Calculated properties

triclinic La3YNi2Ti2O12 (P-1) was studied in r2SCAN, where its calculated density equals 6.33 g cm⁻³, its energy above the convex hull of competing phases equals 25 meV atom⁻¹ and its atomization energy per atom equals 6.62 eV per atom.
Within HSE06, a W dopant on a Zn site (site 4 of 4) in 8H-ZnS (P63mc) (1 in 24) is found to have a lattice constant a of 3.839 Å, a unit cell dimension c of 25.11 Å, a doped-site bond distance d_avg, averaged over the 4 nearest neighbours of 2.350 Å and a relative change in volume per atom of 0.324 %.
Within r2SCAN, rhombohedral MgCN2 (R-3m) is found to have a vibrational free energy F_vib at T = 50 K of 111 meV atom⁻¹, a vibrational free energy F_vib at T = 100 K of 110 meV atom⁻¹, a vibrational free energy F_vib at T = 200 K of 105 meV atom⁻¹, a vibrational free energy F_vib at T = 298 K of 93 meV atom⁻¹, a vibrational free energy F_vib at T = 600 K of 28 meV atom⁻¹ and a vibrational free energy F_vib at T = 1000 K of -108 meV atom⁻¹.
Within r2SCAN, tetragonal Er2Be2GeO7 (P-421m) is found to have an elastic constant C11 of 300 GPa, an elastic constant C12 of 133 GPa, an elastic constant C13 of 93.0 GPa, an elastic constant C33 of 305 GPa, an elastic constant C44 of 77.7 GPa and an elastic constant C66 of 108 GPa.
Within r²SCAN+rVV10, orthorhombic NaLiTl2Cl4 (sodium lithium thallium chloride) (Imma) is found to have a mean atomic volume of 25.3 Å^3/atom.
monoclinic Ag2CuF4 (silver copper fluoride) (C2/m) was studied in HSE06, where its highest Cu on-site moment magnitude within atom-centered spheres equals 0.80 Bohr magnetons.
Te on I's site in LiHgI3 (I-4) was studied in r²SCAN+rVV10, against HSE06's band edges, where its donor level below the CBM equals 1.27 eV, its dopant acceptor ionisation energy from the valence-band edge equals 1.31 eV and its distance of the deepest charge transition level from the closer band edge equals 1.01 eV.
Within HSE06, tetragonal Ni2CuGa intermetallic (I4/mmm) is found to have a lowest zone-center optical phonon frequency (negative if imaginary) of 186.3 cm^-1.
orthorhombic Ca2PdCu2 intermetallic (Immm) was studied in r2SCAN, where its ε_1 at 633 nm equals -6.1 and its imaginary part of the dielectric function at 633 nm equals 8.5.
rhombohedral Y4Rh2Ga intermetallic (R-3m) was studied in r2SCAN, where its CIELAB lightness equals 72, its CIE 1976 a* coordinate equals 0.00, its b* coordinate in CIELAB colour space equals 6 and its chroma in the CIE L*a*b* colour space equals 6.
Within r²SCAN+rVV10, monoclinic Ca(N2H4)2(BH4)2 (C2/m) is found to have a band gap pressure coefficient of -10.6 meV/GPa, a calculated dE_g/d ln V of 0.22 eV, a calculated volume deformation potential of the minimum direct band gap of 0.35 eV and a K of 20.6 GPa.
MgSbS (Pmn21) was studied in PBEsol, where its lowest zone-center optical phonon frequency (negative if imaginary) equals 41.34 cm^-1.
Within r2SCAN, rhombohedral Hf3Co4Zn intermetallic (R-3m) is found to have a calculated E_g of 0.00 eV.
L12 NbRu3 (Pm-3m) (+2.4% uniaxial strain along [110]) was studied in PBEsol+DMFT, where its largest persistent d-electron local moment in the paramagnet equals 0.166 Bohr magnetons, its largest instantaneous d-shell magnetic moment equals 1.703 Bohr magnetons and its mass enhancement factor equals 1.216.
Within r²SCAN+DMFT at 600 K with U = 5.1 eV, cubic Y2Ru2O7 (yttrium ruthenium oxide) (Fd-3m) (u: 5.1, double counting: following, bands: r2scan, kelvin: 600) is found to have a magnetic-ion share of the DMFT DOS at the gap edge where that share is smaller (0 if gapless or if a wide band sets the gap) of 0.00 %.
A neutral Y-on-Ga antisite in YGa2AlN4 (Pmm2) (32-atom cell) was studied in SOGGA, where its calculated largest energy gap near the Fermi level equals 1.729 eV and its calculated energy separation between the highest filled and lowest empty states equals 1.729 eV.
tetragonal Ca2SrSn2O7 (calcium strontium tin oxide) (I4/mmm) was studied in MACE-MPA-0 (machine-learned potential), where its formation energy from the elements equals -2.43 eV per atom.
C2/m Ta2Te3(20-1) on F-43m ZnSe(110) was studied in r²SCAN+rVV10 with HSE06 band edges (remark: this method failed a lab check: a barrier's change between two metals on one substrate), where its n-type barrier height equals 0.98 eV and its p-type barrier height equals 1.36 eV.
Within r2SCAN, monoclinic La4RuPt intermetallic (C2/c) is found to have a mean Bader basin volume V_Bader of La of 27.4 Å³, a mean Bader basin volume V_Bader of Ru of 35.8 Å³ and a mean Bader basin volume V_Bader of Pt of 38.6 Å³.
orthorhombic Ta6WMo5 intermetallic (Immm) was studied in HSE06 (remark: doubtful: it includes the strain energy of another functional's geometry), where its formation energy from the elements equals -0.19 eV per atom.
scheelite LuVO4 (+2.4% biaxial strain in the (110) plane, other dimensions held) was studied in r2SCAN, where its lowest zone-center optical phonon frequency (negative if imaginary) equals 95.87 cm^-1, its relative permittivity ε_r (electronic contribution, averaged over directions) equals 4.716 and its mean long-wavelength refractive index equals 2.172.
Within r2SCAN, the (001) surface of TaMo2Be2 (P4/mbm) (slab: large) is found to have an E_ads(N) from r2SCAN of -3.08 eV, an E_ads(O) from r2SCAN of -2.80 eV and an E_ads(N) − E_ads(O) (r2SCAN) of -0.283 eV.
Within r²SCAN+rVV10, InAlS3 (Cmc21) is found to have a formation energy from the elements of -1.01 eV per atom.
Within r2SCAN, monoclinic CrON (C2/m) is found to have a Cr-site V_zz of -3.08 ×10²¹ V/m², an EFG asymmetry parameter η at the Cr site of 0.29, a magnitude of C_Q(Cr) of 11.2 MHz, a highest NQR transition frequency for Cr of 5.66 MHz, an O-site V_zz of 2.83 ×10²¹ V/m² and an EFG asymmetry parameter η at the O site of 0.87.
Within r²SCAN shifted to the HSE06 gap, tetragonal LiCeOSe (P4/nmm) is found to have a RI at 589 nm (polarization ⊥ c) of 2.17 and a refractive index along the c axis at 589 nm of 2.13.
Within PBEsol, orthorhombic W4GaB4 (tungsten gallium boride) (Immm) is found to have a B_0 of 303 GPa.
Within r2SCAN, rhombohedral Sr2MgPtO6 (strontium magnesium platinum oxide) (R-3) is found to have an ε_1 at 633 nm of 1.1 and an imaginary part of the dielectric function at 633 nm of 1.6.
Within r2SCAN, orthorhombic CsKSe (cesium potassium selenide) (Pnma) is found to have a magnetic moment of 0.00 μB per atom.
Within G0W0 from r²SCAN (with r²SCAN's spin-orbit coupling added), double perovskite Ba2YSbO6 is found to have a calculated minimum direct band gap (G0W0+SOC) of 6.34 eV and a calculated minimum direct gap minus fundamental gap from G0W0 with spin-orbit coupling of 0.00 eV.
NbVFe (Pmmn) (2 + 2 superlattice) was studied in LDA, where its electronic DOS in a window of about ±0.4 eV centered on the Fermi energy equals 0.838 states/eV per atom, its isotropic shear modulus μ (Hill approximation) equals 77.03 GPa, its Hill-averaged Young's modulus equals 208.4 GPa, its ν (Hill average) equals 0.353, its aggregate compressional wave velocity V_P equals 6.337 km s⁻¹ and its v_t (polycrystal) equals 3.023 km s⁻¹.
Within r2SCAN, tetragonal WFeRhIr intermetallic (I-4m2) is found to have a Fermi-level density of states g(E_F) in the presence of SOC of 0.51 per eV per atom and a cohesion energy calculated with SO coupling of 6.18 eV per atom.
Within r²SCAN+rVV10, hexagonal La3Y2Bi3 intermetallic (P63/mcm) is found to have a Fermi-level density of states g(E_F) in the presence of SOC of 0.71 per eV per atom.